According to DFT-r2SCAN, Ni2Ga2Sn in P-3m1 (-3% biaxial strain in the (0001) plane) (remark: without LO-TO splitting) has a highest zone-center phonon frequency of 250 cm⁻¹.
According to DFT-r2SCAN, a configurationally random alloy of AgAl(S1−xSex)2 (x = 0.104) in I-42d has a mixing energy of 2.1 meV/atom, an interaction parameter of 0.045 eV per shared site, a density of 4.02 g/cm³ and a volume above Vegard's law of -0.1 %.
According to r²SCAN+rVV10, tellurobismuthite (Bi2Te3) has a rms displacement along one axis at 298 K (Bi) of 0.119 Å and a rms displacement along one axis at 298 K (Te) of 0.108 Å.
At the DFT-r2SCAN level, Rh4Ge3As in Pm shows an elastic constant (C11) of 338 GPa, an elastic constant (C12) of 126 GPa, an elastic constant (C13) of 125 GPa, an elastic constant (C22) of 218 GPa, an elastic constant (C23) of 144 GPa and an elastic constant (C33) of 269 GPa.
According to r²SCAN + SOC, La2MgNiO6 in R-3 has a valence spin splitting of 0.00 meV, a valence spin splitting coefficient α of 0.00 eV Å, a conduction spin splitting of 0.00 meV and a conduction spin splitting coefficient α of 0.00 eV Å.
According to DFT-r2SCAN, Tl2PbCuF6 in P-1 has a distance to the next valence band of its spin of 0.58 eV.
At the DFT-r2SCAN level, Mg3Bi in P6_3/mmc shows a formation energy of -0.08 eV per atom.
At the DFT-r2SCAN level, Y3IrPt2In2Sn in Amm2 shows a unscreened plasma energy of free electrons of 3.56 eV, a least unscreened plasma energy over polarisations of 2.87 eV, a lowest plasmon of 14.49 eV, a sunlight absorbed by an opaque piece of 49 %, a daylight through a 10 nm film of 26 % and a width of hyperbolic range of 0.00 eV.